Crystal	Symmetry	Case	Theory	Remark	Result
CsCuS3	No. 15	-	r2SCAN+rVV10 shifted to the HSE06 gap	-	computed optical absorption onset relative to Eg 0.28 eV; direct optical absorption onset E_onset at 10 μm⁻¹ 2.66 eV; direct-transition absorption coefficient α(589 nm) 0.30 per μm; maximum theoretical PV efficiency for a 0.5-micrometer-thick absorber (direct absorption only) 16.5 %
Fe3(SO4)4·2H2O	No. 14	-	HSE	-	max abs(m) in Fe atomic spheres 4.09 μB
FeCr2O8(NO2)	No. 12	-	r2SCAN+U+rVV10 shifted to the HSE06 gap	-	refractive index (589 nm, 3° from c) 2.26; refractive index for 589 nm light polarised parallel to the b-axis 2.31; index of refraction at 589 nm approximately perpendicular to the bc-plane 2.39
PdCrS2	No. 194	-	r²SCAN	-	magnetization M 0.00 μB/atom
Y2CoRuZn	Imm2	-	r²SCAN	-	logarithmic volume derivative of the magnetic moment 1.77; bulk modulus of elasticity 94.7 GPa
CrCoGe	No. 194	-	GGA-PBEsol	-	electron-phonon resistivity at 300 K 48.0 micro-ohm cm
CaZnSi	No. 194	-	r²SCAN	-	plasma frequency ωp 1.5 eV; rms Fermi velocity √⟨v_F²⟩ 0.34 ×10⁶ m/s; N_↑(EF) + N_↓(EF) 0.15 per eV per atom; total e–ph coupling constant 0.14; transport electron-phonon coupling constant 0.20; λtr-weighted median phonon energy 20 meV
Ag2MnGaSe4	No. 82	-	r2SCAN+rVV10	-	root-mean-square displacement of Ag along one axis at 298 K 0.182 Å; root-mean-square displacement of Mn along one axis at 298 K 0.139 Å; root-mean-square displacement of Ga along one axis at 298 K 0.136 Å; root-mean-square displacement of Se along one axis at 298 K 0.142 Å
Sc2Se3	No. 12	for T = 600 K	r²SCAN	-	lattice contribution to the thermal conductivity along a within one grain of size 100 nm 1.9 W/(m·K); κL along b in a single 100 nm grain 1.8 W/(m·K); lattice thermal conductivity κL of an individual 100 nm crystallite along the c axis 1.5 W/(m·K)
V5Si3 on AlGaAs2(110)	-	-	r2SCAN with HSE06 band edges	this method failed its lab check	barrier height ΦBn 0.65 eV; barrier height ΦBp 1.09 eV
Pb4Zr3TiO12	No. 6	conduction-band electrons	r2SCAN + SOC	-	thermoelectric power at 600 K and a carrier density of 1e+18 cm⁻³ -624 uV/K; thermoelectric power at 600 K and a carrier density of 1e+19 cm⁻³ -430 uV/K; thermoelectric power at 600 K and a carrier density of 1e+20 cm⁻³ -259 uV/K; thermoelectric power at 600 K and a carrier density of 1e+21 cm⁻³ -123 uV/K
Sr3SbN	No. 194	for T = 300 K	r2SCAN+rVV10	-	50% thermal conductivity accumulation frequency 60 cm-1; 90% thermal conductivity accumulation frequency 328 cm-1
AgGaSiSe4	No. 82	-	r2SCAN+rVV10	-	mean atomic volume 24.9 A^3/atom
MgZrPtPd	No. 216	substitutional copper on the magnesium site, 1-in-8 replacement	HSE	-	substitution energy 0.93 eV
Ba2Au3In4Sb	No. 115	-	r²SCAN	-	mean atomic volume 27.4 A^3/atom
Ca3ScGa4	No. 123	-	r²SCAN	-	single-crystal elastic constant C11 67.0 GPa; single-crystal elastic constant C12 39.7 GPa; single-crystal elastic constant C13 41.4 GPa; single-crystal elastic constant C33 65.7 GPa; single-crystal elastic constant C44 50.1 GPa; single-crystal elastic constant C66 52.8 GPa
NaCl-type neodymium monosulfide (100)/orthorhombic strontium pyrotantalate (010) stack	-	-	r2SCAN+rVV10 with HSE06 band edges	this method failed a lab check: a barrier's change between two metals on one substrate; 4f levels left out	barrier height ΦBn -0.08 eV; barrier height ΦBp 4.44 eV
SrMg9Al2(1 0 0) slab	No. 141	outermost layer SrMgAl, subsurface 2 Mg and, on the other side, outermost layer 2 Mg, subsurface 2 Mg and Al	r²SCAN	-	averaged surface energy E_surf 0.74 J/m²; average isotropic surface stress (positive = tensile) 0.8 N/m
Na2LiCoH6(1 1 0) slab	No. 225	9.9 Å thin film	LDA	-	computed bandgap 1.43 eV
LiAgIn2S4	I-4	-	WC	-	ΔHf -0.69 eV atom⁻¹
Cu3GaAl2Se6	No. 5	-	r²SCAN	-	orientationally averaged static dielectric constant ε(0) 9.7; mean polar phonon frequency 36 meV; mean phonon energy 22 meV
La3Ga5SiO14	No. 143	free holes	HSE06 + SOC	The holes are so heavy that they may hop rather than move in bands, which the calculation assumes	thermoelectric power at 600 K and a carrier density of 1e+18 cm⁻³ 813 uV/K; thermoelectric power at 600 K and a carrier density of 1e+19 cm⁻³ 615 uV/K; thermoelectric power at 600 K and a carrier density of 1e+20 cm⁻³ 416 uV/K; thermoelectric power at 600 K and a carrier density of 1e+21 cm⁻³ 218 uV/K
BaMgAuAl2	Imm2	-	r²SCAN	-	barium electric field gradient (Vzz) 7.25 ×10²¹ V/m²; EFG asymmetry (Ba) 0.47; Ba quadrupolar coupling magnitude 41.4 MHz; highest pure quadrupole resonance frequency of barium 21.4 MHz; magnesium electric field gradient (Vzz) 0.16 ×10²¹ V/m²; EFG asymmetry (Mg) 0.97
Fe3Ge4	C2/m	(31-2) surface, ending in Ge over Fe	r²SCAN	-	work function Φ 4.47 eV
arsenopyrite-type RuSbTe	No. 14	-	r²SCAN	-	mean atomic volume 22.4 A^3/atom
T2-MgAl2C2	-	-	r²SCAN	-	computed bandgap 2.11 eV
MnPt2Te6	No. 12	-	r2SCAN+rVV10	-	single-crystal elastic constant C44 24.8 GPa; single-crystal elastic constant C55 7.6 GPa; single-crystal elastic constant C66 8.3 GPa; single-crystal elastic constant C15 -2.8 GPa; single-crystal elastic constant C25 5.8 GPa; single-crystal elastic constant C35 6.1 GPa
Ce2Ni3CuSi4	P-4m2	-	r²SCAN	-	ρλ along the worst axis 33.1 ×10⁻¹⁶ Ω m²
η′-Cu6Sn5(100)/cubic zinc selenide (110) stack	-	-	r2SCAN+rVV10	this method failed a lab check: work of separation	work per unit area to separate the interface into two free surfaces 0.65 J/m²
Mg3Hg2Se5	No. 119	-	r²SCAN	-	static εr 11.8
CuPdBr4	C2/m	-	r2SCAN+rVV10 shifted to the HSE06 gap	-	computed optical absorption onset relative to Eg 0.14 eV; direct optical absorption onset E_onset at 10 μm⁻¹ 2.27 eV; direct-transition absorption coefficient α(589 nm) 1.9 per μm; maximum theoretical PV efficiency for a 0.5-micrometer-thick absorber (direct absorption only) 19.9 %
Na3La2NdTe6	C2/m	-	r2SCAN+rVV10	-	me* (DOS) 1.2 mₑ; conduction band effective density of states Nc at 300 K 3.3e+19 cm⁻³; energy separation between the two lowest conduction bands 0.23 eV; hole mass 0.94 mₑ; hole DOS mass mdh 2.7 mₑ; effective density of states at the valence band edge at 300 K 1.1e+20 cm⁻³